Na3GdI6 in #14
functional: PBEsol, at the ground state's structure
Ce(III) 5d level depth below EC (est.): 1.00 eV

Cs2RbLuH6 in #225
functional: PBEsol, at the ground state's structure
Ce(III) 5d level depth below EC (est.): 0.95 eV